Computed values

calcium indium rhodium oxide (Ca2InRhO6) (No. 14)
functional: r2SCAN
lattice vibrational free energy at 50 K: 60 meV per atom
lattice vibrational free energy at 100 K: 59 meV per atom
lattice vibrational free energy at 200 K: 49 meV per atom
lattice vibrational free energy at 298 K: 32 meV per atom
lattice vibrational free energy at 600 K: -58 meV per atom
lattice vibrational free energy at 1000 K: -234 meV per atom

TiP2S6 (No. 43), (100) slab, terminated by half a layer of S over S, P, half a layer of S and Ti
functional: r2SCAN
S surface-atom displacement along the outward normal, referenced to the slab center: 0.34 Å

CoMnIO6 (P-31c)
functional: r²SCAN+U
electron effective mass m_n* (density of states): 0.71 m_e
CB effective density of states at room temperature: 1.5e+19 per cm³
gap to the next-higher conduction band in the same spin channel: 0.52 eV
effective mass (holes): 15 m_e
DOS effective mass m*_DOS (holes): 19 m_e
valence-band effective DOS at room temperature: 2.1e+21 per cm³

Cs4AgIBr2 (No. 10)
functional: r²SCAN+rVV10
calculated E_g: 2.29 eV

Sc-Zr-Ru compound ScZr2Ru2 (No. 63)
functional: r2SCAN
second-order elastic constant C11: 282 GPa
second-order elastic constant C12: 92.3 GPa
second-order elastic constant C13: 70.2 GPa
second-order elastic constant C22: 234 GPa
second-order elastic constant C23: 107 GPa
second-order elastic constant C33: 224 GPa

rubidium potassium calcium chloride (Rb2KCaCl5) (No. 71)
functional: r²SCAN+rVV10
abs(C_Q) for K: 1.01 MHz
K NQR frequency ν_NQR (highest line): 0.580 MHz
zz component of the Ca electric-field-gradient tensor in its principal axis system: -0.77 ×10²¹ V/m²
η of the EFG at Ca: 0.74
abs(C_Q) for Ca: 0.758 MHz
Ca NQR frequency ν_NQR (highest line): 0.153 MHz

LiSO3F (lithium fluorosulfonate) (No. 12), +1.5% biaxial (001) strain at constant perpendicular cell length
functional: rVV10
lowest optical phonon frequency at Γ (imaginary shown as negative): 16.14 1/cm

Sc2Rh2In (Immm)
functional: r2SCAN
second-order elastic constant C11: 195 GPa
second-order elastic constant C12: 109 GPa
second-order elastic constant C13: 93.7 GPa
second-order elastic constant C22: 246 GPa
second-order elastic constant C23: 64.3 GPa
second-order elastic constant C33: 164 GPa

TmZnAl (P63/mmc)
functional: r2SCAN
(ρλ)_max (worst transport axis): 12.5 ×10⁻¹⁶ Ω m²

Heusler Pd2TiSn (Fm-3m)
functional: r2SCAN
mean net atomic charge of Pd from Bader analysis: -0.89 e
mean net atomic charge of Ti from Bader analysis: 1.48 e
mean net atomic charge of Sn from Bader analysis: 0.31 e

Mg-Y-Ag compound MgYAg2 (No. 194)
functional: HSE06
remark: doubtful: it includes the strain energy of another functional's geometry
formation energy per atom: -0.30 eV/atom

Al2O3 (alumina) (No. 33), Ga(Al) defect, 4a (0.18, 0.35, 0.2), allowed μ_i giving the lowest defect ΔH_f
functional: r²SCAN with HSE06 band edges
formation energy with the Fermi level at midgap: 0.14 eV